DFT results

Task: estimate the DFT-r2SCAN result for Ti8GaPb7O24 (P4mm, no. 99).
Answer: maximum local moment m_max 0.16 μ_B, magnetic polarization J 0.00 T and energy of the lowest non-ferromagnetic order relative to the ferromagnetic state -2 meV per magnetic atom

Q: What does DFT-r2SCAN give for Fe11Co2Pd3 (Pm-3m)?
A: The maximum local moment m_max is 3.16 μ_B, the magnetic polarization J is 2.17 T, the abs((N_↑ − N_↓)/(N_↑ + N_↓)) at E_F is 58 % and the energy of the lowest non-ferromagnetic order relative to the ferromagnetic state is 127 meV per magnetic atom.

Q: What does DFT-r2SCAN give for Pd2CoZr (Fm-3m, no. 225)?
A: The maximum local moment m_max is 2.18 μ_B, the magnetic polarization J is 0.00 T, the abs((N_↑ − N_↓)/(N_↑ + N_↓)) at E_F is 0.00 % and the energy of the lowest non-ferromagnetic order relative to the ferromagnetic state is -41 meV per magnetic atom.

Q: What does DFT-r2SCAN give for WCr2Be4B4 (I4/mmm) (remark: the magnetic order is undecided)?
A: The maximum local moment m_max is 1.41 μ_B, the magnetic polarization J is 0.00 T, the abs((N_↑ − N_↓)/(N_↑ + N_↓)) at E_F is 0.00 % and the energy of the lowest non-ferromagnetic order relative to the ferromagnetic state is -1 meV per magnetic atom.

Q: What does r2SCAN+U give for NiGaF5 (Immm)?
A: The maximum local moment m_max is 1.74 μ_B, the magnetic polarization J is 0.00 T and the energy of the lowest non-ferromagnetic order relative to the ferromagnetic state is -6 meV per magnetic atom.

Task: estimate the DFT-r2SCAN result for Al3Mn4Ti2 (I4/mmm, no. 139).
Answer: maximum local moment m_max 3.28 μ_B, magnetic polarization J 0.00 T, abs((N_↑ − N_↓)/(N_↑ + N_↓)) at E_F 0.00 % and energy of the lowest non-ferromagnetic order relative to the ferromagnetic state -69 meV per magnetic atom

Task: estimate the r2SCAN+rVV10 result for WFe2Cu2S5 (P-1, no. 2).
Answer: maximum local moment m_max 3.24 μ_B, magnetic polarization J 0.01 T, abs((N_↑ − N_↓)/(N_↑ + N_↓)) at E_F 38 % and energy of the lowest non-ferromagnetic order relative to the ferromagnetic state -296 meV per magnetic atom

Q: What does DFT-r2SCAN give for ErFeIr (Imma) (remark: 4f moments left out)?
A: The maximum local moment m_max is 2.87 μ_B, the magnetic polarization J is 0.62 T, the abs((N_↑ − N_↓)/(N_↑ + N_↓)) at E_F is 33 % and the energy of the lowest non-ferromagnetic order relative to the ferromagnetic state is 9 meV per magnetic atom.

Q: What does DFT-r2SCAN give for CuBiBaF7 (Pc, no. 7) (remark: the magnetic order is undecided)?
A: The maximum local moment m_max is 0.78 μ_B, the magnetic polarization J is 0.00 T and the energy of the lowest non-ferromagnetic order relative to the ferromagnetic state is 0.0 meV per magnetic atom.

Task: estimate the DFT-r2SCAN result for HfV6Rh (P1).
Answer: maximum local moment m_max 0.81 μ_B, magnetic polarization J 0.01 T and abs((N_↑ − N_↓)/(N_↑ + N_↓)) at E_F 1 %

Q: What does r2SCAN+D4 give for Sc2C (R-3m, no. 166) (remark: the magnetic order is undecided)?
A: The maximum local moment m_max is 0.02 μ_B, the magnetic polarization J is 0.04 T and the abs((N_↑ − N_↓)/(N_↑ + N_↓)) at E_F is 38 %.

Q: What does DFT-r2SCAN give for PtPdF6 (R-3, no. 148)?
A: The maximum local moment m_max is 1.39 μ_B, the magnetic polarization J is 0.22 T and the energy of the lowest non-ferromagnetic order relative to the ferromagnetic state is 5 meV per magnetic atom.
Measurements on PtPdF6 (R-3) find a saturation moment per atom of 0.212 μB (LiSbF6 type, 4.2 K, magnetization vs 1/H).

Q: What does r2SCAN+rVV10 give for VCu2S2 (P2/m, no. 10)?
A: The maximum local moment m_max is 1.66 μ_B, the magnetic polarization J is 0.00 T, the abs((N_↑ − N_↓)/(N_↑ + N_↓)) at E_F is 0.00 % and the energy of the lowest non-ferromagnetic order relative to the ferromagnetic state is -52 meV per magnetic atom.

Task: estimate the r2SCAN+U+rVV10 result for TiCrF8 (P4_12_12, no. 92) (remark: the magnetic order is undecided).
Answer: maximum local moment m_max 1.55 μ_B, magnetic polarization J 0.19 T and energy of the lowest non-ferromagnetic order relative to the ferromagnetic state 0.0 meV per magnetic atom

Q: What does DFT-r2SCAN give for CuB2O4 (I-42d) (remark: the magnetic order is undecided)?
A: The maximum local moment m_max is 0.70 μ_B, the magnetic polarization J is 0.13 T and the energy of the lowest non-ferromagnetic order relative to the ferromagnetic state is -4 meV per magnetic atom.

Task: estimate the DFT-r2SCAN result for FeSn3 (Cmce).
Answer: maximum local moment m_max 2.48 μ_B, magnetic polarization J 0.29 T, abs((N_↑ − N_↓)/(N_↑ + N_↓)) at E_F 7 % and energy of the lowest non-ferromagnetic order relative to the ferromagnetic state 5 meV per magnetic atom

Q: What does r2SCAN+rVV10 give for La5Si2Bi2 (Cmce)?
A: The maximum local moment m_max is 0.46 μ_B, the magnetic polarization J is 0.09 T and the abs((N_↑ − N_↓)/(N_↑ + N_↓)) at E_F is 8 %.

Q: What does r2SCAN+rVV10 give for Sn2Co (I4/mcm, no. 140)?
A: The maximum local moment m_max is 0.58 μ_B, the magnetic polarization J is 0.00 T, the abs((N_↑ − N_↓)/(N_↑ + N_↓)) at E_F is 0.00 % and the energy of the lowest non-ferromagnetic order relative to the ferromagnetic state is -17 meV per magnetic atom.

Task: estimate the r2SCAN+U+rVV10 result for MoNaCs2Cl6 double perovskite.
Answer: maximum local moment m_max 2.15 μ_B, magnetic polarization J 0.00 T and energy of the lowest non-ferromagnetic order relative to the ferromagnetic state -2 meV per magnetic atom

Task: estimate the DFT-r2SCAN result for CoTa3 (P4/mmm, no. 123).
Answer: maximum local moment m_max 1.58 μ_B, magnetic polarization J 0.21 T, abs((N_↑ − N_↓)/(N_↑ + N_↓)) at E_F 34 % and energy of the lowest non-ferromagnetic order relative to the ferromagnetic state 15 meV per magnetic atom

Q: What does DFT-r2SCAN give for Mn3Cu2Te4 (Pbcn, no. 60)?
A: The maximum local moment m_max is 4.42 μ_B, the magnetic polarization J is 0.00 T and the energy of the lowest non-ferromagnetic order relative to the ferromagnetic state is -97.8 meV per magnetic atom.

Q: What does DFT-r2SCAN give for D03 GaFe3?
A: The maximum local moment m_max is 2.71 μ_B, the magnetic polarization J is 1.84 T, the abs((N_↑ − N_↓)/(N_↑ + N_↓)) at E_F is 72 % and the energy of the lowest non-ferromagnetic order relative to the ferromagnetic state is 113 meV per magnetic atom.
Experimentally, it has an ordered moment of 2.18 μB (for Fe, 298 K, site D).

Q: What does DFT-r2SCAN give for Ru3MnSi4 (R3, no. 146)?
A: The maximum local moment m_max is 3.48 μ_B, the magnetic polarization J is 0.35 T, the abs((N_↑ − N_↓)/(N_↑ + N_↓)) at E_F is 17 % and the energy of the lowest non-ferromagnetic order relative to the ferromagnetic state is 4 meV per magnetic atom.

Q: What does r2SCAN+rVV10 give for Ni3Fe3Sb4 (P2/m, no. 10) (remark: the magnetic order is undecided)?
A: The maximum local moment m_max is 2.82 μ_B, the magnetic polarization J is 0.56 T, the abs((N_↑ − N_↓)/(N_↑ + N_↓)) at E_F is 21 % and the energy of the lowest non-ferromagnetic order relative to the ferromagnetic state is 0.0 meV per magnetic atom.